DFT results

According to r2SCAN+rVV10, K4HgBr6 (potassium mercury bromide) (P4/mnc, tetragonal) has a nearest neighbours (Hg–Br) of 2.54 Å and a nearest neighbours (K–Br) of 3.29 Å.